Calculated properties

formula, symmetry, case, functional, result
ordered Mg0.5Zn0.5O, R3m, -, GGA-PBEsol, lowest optical phonon at the zone centre (negative if imaginary) 115.0 cm⁻¹
hexagonal Na3P, P63/mmc, -1% (0001) biaxial strain, r²SCAN, lowest optical phonon at the zone centre (negative if imaginary) 76.80 cm⁻¹
GaAl2N3, I4/mmm, -, GGA-PBEsol, lowest optical phonon at the zone centre (negative if imaginary) 203.0 cm⁻¹; mean lattice thermal conductivity at 300 K 27.37 W/(m K); lattice thermal conductivity across the c axis at 300 K 31.36 W/(m K); mean lattice thermal conductivity at 300 K with a single isotope of each element 27.53 W/(m K)
BaCa2Sb2, P-3m1, -, GGA-PBEsol, lowest optical phonon at the zone centre (negative if imaginary) 71.60 cm⁻¹; mean lattice thermal conductivity at 300 K 2.652 W/(m K); lattice thermal conductivity across the c axis at 300 K 2.528 W/(m K); lattice thermal conductivity along the c axis at 300 K 2.900 W/(m K); mean lattice thermal conductivity at 300 K with a single isotope of each element 2.669 W/(m K)
Ta3Sb, Pm-3n, -, r²SCAN, lowest optical phonon at the zone centre (negative if imaginary) 89.59 cm⁻¹
Cu3Au-type PtCu3, -, "+1.5% biaxial strain parallel to (111), zero out-of-plane strain", MEAM (force field), lowest optical phonon at the zone centre (negative if imaginary) 98.07 cm⁻¹
InAuPdSb, P3m1, -, GGA-PBEsol, lowest optical phonon at the zone centre (negative if imaginary) 74.90 cm⁻¹; resistivity from phonons at 300 K (in the basal plane) 12.87 μΩ cm; resistivity from phonons at 300 K (along c) 22.63 μΩ cm; electron-phonon coupling constant λ 0.433; electrons' mean free path at 300 K 8.986 nm
In6P3AsSb2, Pm, -, SevenNet-0 (machine-learned potential), lowest optical phonon at the zone centre (negative if imaginary) 33.30 cm⁻¹
ordered MoSb0.5P0.5, P-6m2, -, GGA-PBEsol, lowest optical phonon at the zone centre (negative if imaginary) 165.6 cm⁻¹; resistivity from phonons at 300 K (in the basal plane) 28.00 μΩ cm; resistivity from phonons at 300 K (along c) 15.62 μΩ cm; electron-phonon coupling constant λ 0.429; electrons' mean free path at 300 K 4.874 nm
ordered InGa0.5Al0.5O3, R3, -, SevenNet-0 (machine-learned potential), lowest optical phonon at the zone centre (negative if imaginary) 130.9 cm⁻¹
NaLi2H3, P-3m1, uniaxial [11-20] strain of -1%, GGA-PBEsol, lowest optical phonon at the zone centre (negative if imaginary) 160.3 cm⁻¹; mean electronic relative permittivity 3.924
CuAgCl2, P-4m2, at 3 GPa, GGA-PBEsol, lowest optical phonon at the zone centre (negative if imaginary) 13.55 cm⁻¹
O3-NaRhO2, -, -, GGA-PBEsol, lowest optical phonon at the zone centre (negative if imaginary) 174.7 cm⁻¹; mean lattice thermal conductivity at 300 K 36.75 W/(m K); lattice thermal conductivity across the c axis at 300 K 51.15 W/(m K); lattice thermal conductivity along the c axis at 300 K 7.957 W/(m K); mean lattice thermal conductivity at 300 K with a single isotope of each element 36.80 W/(m K)
CaF2-type CoSi2, -, "uniaxial strain ∥ [001]: +1.5%, transverse dimensions constant", PBE+rVV10L, lowest optical phonon at the zone centre (negative if imaginary) 310.7 cm⁻¹
Y2ScInN4, R-3m, -, PET-OMat-S (machine-learned potential), lowest optical phonon at the zone centre (negative if imaginary) 89.78 cm⁻¹; mean lattice thermal conductivity at 300 K 7.182 W/(m K); lattice thermal conductivity across the c axis at 300 K 8.142 W/(m K); lattice thermal conductivity along the c axis at 300 K 5.262 W/(m K); mean lattice thermal conductivity at 300 K with a single isotope of each element 7.185 W/(m K)
antifluorite Na2S, -, at 8 GPa, GGA-PBEsol, lowest optical phonon at the zone centre (negative if imaginary) 243.3 cm⁻¹; mean lattice thermal conductivity at 300 K 15.53 W/(m K); mean lattice thermal conductivity at 300 K with a single isotope of each element 15.59 W/(m K)
Cu3TaSe4, P-43m, in the Cu3VSe4 lattice, GGA-PBEsol, lowest optical phonon at the zone centre (negative if imaginary) 75.61 cm⁻¹; mean electronic relative permittivity 7.901; long-wavelength refractive index (mean over directions) 2.811; birefringence (extraordinary less ordinary index) 0.000
NbSiC2, P-4m2, -, GGA-PBE, lowest optical phonon at the zone centre (negative if imaginary) 201.7 cm⁻¹
SnGe2Se2Te, P3m1, -, GGA-PBE, lowest optical phonon at the zone centre (negative if imaginary) 49.75 cm⁻¹
Ir2RhPt, I4/mmm, -, r²SCAN, lowest optical phonon at the zone centre (negative if imaginary) 130.0 cm⁻¹
Au2PdSn, P-6m2, -, GGA-PBEsol, lowest optical phonon at the zone centre (negative if imaginary) 87.49 cm⁻¹
rock-salt MgS, Fm-3m, +2% biaxial strain in the (001) plane, GGA-PBEsol, lowest optical phonon at the zone centre (negative if imaginary) 197.9 cm⁻¹; mean lattice thermal conductivity at 300 K 12.60 W/(m K); lattice thermal conductivity across the c axis at 300 K 10.88 W/(m K); lattice thermal conductivity along the c axis at 300 K 16.06 W/(m K); mean lattice thermal conductivity at 300 K with a single isotope of each element 13.07 W/(m K)
CuRh, P-3m1, -, PET-MAD-S 1.6 (machine-learned potential), lowest optical phonon at the zone centre (negative if imaginary) 86.58 cm⁻¹
hcp Re, P63/mmc, -1.2% biaxial strain in the (0001) plane, GGA-PBE, lowest optical phonon at the zone centre (negative if imaginary) 92.36 cm⁻¹